With r2SCAN+D4, we obtain for H2Si2O3 (space group R-3m, #166) a unit-cell volume (hexagonal axes) of 252.8 Å³ and a number of atoms in the cell of 21. Calculations on the Ni-Pd-In compound NiPd2In3 (space group P-3m1, #164) with DFT-r2SCAN yield a unit cell volume of 100.5 Å³, a number of formula units Z of 1 and a volume per atom of 16.74 Å³. With optB88-vdW, we obtain for cesium niobium aluminum carbide (Cs3NbAl2C3) (space group P-62m, #189) a unit cell volume of 205.7 Å³ and a number of formula units Z of 1. With r2SCAN+rVV10, we obtain for Ag7SnTe6 (space group R3) a volume of the conventional unit cell (hexagonal axes, 42 atoms) of 1101 Å³. Calculations on rubidium potassium hafnium oxide (RbKHfO3) (space group C2/c, #15) with DFT-r2SCAN yield a unit cell volume of 459.6 Å³, a number of atoms in the cell of 24 and a volume per atom of 19.15 Å³. With SevenNet-l3i5 (machine-learned potential), we obtain for Zn3STe2 (space group I-4m2, #119) a unit cell volume of 315.6 Å³ and a number of formula units Z of 2. Calculations on B2AsP (space group R3m, #160) with r2SCAN+rVV10 yield a unit cell volume (hexagonal axes, 12 atoms) of 151.2 Å³. Calculations on AlSiS3 (space group C2/m, #12) with DFT-r2SCAN yield a cell volume V of 401.2 Å³, a number of atoms in the cell of 20 and a volume per atom of 20.06 Å³. With DFT-r2SCAN, we obtain for zirconium aluminum silicide (ZrAl2Si) (space group I4/mmm, #139) a volume of the conventional unit cell of 133.3 Å³, a number of formula units Z of 2 and a volume per atom of 16.66 Å³. With DFT-r2SCAN, we obtain for niobium nitride (Nb2N) (space group P-3m1, #164) a volume of the unit cell (3 atoms) of 41.07 Å³ and a volume per atom of 13.69 Å³. Calculations on GeSi3 (space group P-4m2, #115) with PET-OMat-S (machine-learned potential) yield a unit cell volume of 169.1 Å³ and a number of formula units Z of 2. Calculations on sodium lutetium scandium telluride (Na2LuScTe4) (space group P2/m, #10) with DFT-r2SCAN yield a volume of the unit cell (Z = 1) of 238.6 Å³. With MACE-MPA-0 (machine-learned potential), we obtain for Ti4C2SnPb (space group P2/m, #10) a cell volume V of 124.7 Å³, a number of atoms in the cell of 8 and a volume per atom of 15.58 Å³. With r2SCAN+rVV10, we obtain for LaAlGe2O7 (space group P21/c, #14) a cell volume V (Z = 4) of 544.3 Å³. With DFT-r2SCAN, we obtain for ordered Al0.5Ga1.5S3 (space group P1, #1) a cell volume of 219.7 Å³, a number of atoms in the cell of 10 and a volume per atom of 21.97 Å³. Calculations on FeVMoO7 (space group P-1) with DFT-PBE yield a volume of the conventional unit cell (20 atoms) of 296.2 Å³. With DFT-r2SCAN, we obtain for the Zr-V compound Zr3V (space group Cmcm, #63) a unit cell volume (16 atoms) of 333.4 Å³. Calculations on iron palladium bromide (FePdBr6) (space group C2/m, #12) with r2SCAN+U+rVV10 yield a volume of the conventional unit cell (Z = 2) of 417.3 Å³. Calculations on Nb2W3C2N3 (space group P-6m2, #187) with DFT-r2SCAN yield a cell volume of 106.5 Å³, a number of atoms in the cell of 10 and a volume per atom of 10.65 Å³. With DFT-r2SCAN, we obtain for cesium sodium oxide (CsNaO) (space group P4/nmm, #129) a unit cell volume (6 atoms) of 128.2 Å³. Calculations on Sn2Pb2SeS3 (space group P4/mmm, #123) with BLYP yield a unit-cell volume of 230.8 Å³ and a number of formula units Z of 1. With DFT-r2SCAN, we obtain for lutetium lead carbide (Lu4Pb2C) (space group I4/mmm, #139) a unit cell volume (14 atoms) of 341.0 Å³ and a volume per atom of 24.36 Å³. Calculations on beta′-AgZn (space group Pm-3m) with optB88-vdW yield a cell volume V (2 atoms) of 32.77 Å³. With optB88-vdW, we obtain for Hf2S3Te (space group P3m1, #156) a unit cell volume of 148.0 Å³ and a number of formula units Z of 1. With DFT-r2SCAN, we obtain for MoW3Si4Ge4 (space group Immm) a volume of the conventional unit cell (24 atoms) of 341.9 Å³ and a volume per atom of 14.25 Å³. Calculations on InAlAsP (space group Pmm2) with PBE+D3(BJ) yield a volume of the conventional unit cell of 96.71 Å³ and a number of formula units Z of 1. Calculations on GeSbTe (space group P-3m1, #164) with r2SCAN+rVV10 yield a unit-cell volume of 174.7 Å³ and a number of formula units Z of 2. With r2SCAN+rVV10, we obtain for indium chromium sulfide (InCrS3) (space group R3c, #161) a unit-cell volume (hexagonal axes, 30 atoms) of 576.0 Å³. With r2SCAN+rVV10, we obtain for K2Sb2Te3S (space group P1, #1) a unit cell volume of 283.6 Å³ and a number of atoms in the cell of 8. With DFT-r2SCAN, we obtain for barium tungsten nitride (BaWN3) (space group P21/c, #14) a volume of the conventional unit cell (20 atoms) of 335.6 Å³. Calculations on zinc blende BP with PBE+D3(BJ) yield a cell volume of 91.32 Å³ and a number of formula units Z of 4. With DFT-r2SCAN, we obtain for Ni4P5S3 (space group R3, #146) a unit cell volume (hexagonal axes) of 502.6 Å³ and a number of atoms in the cell of 36.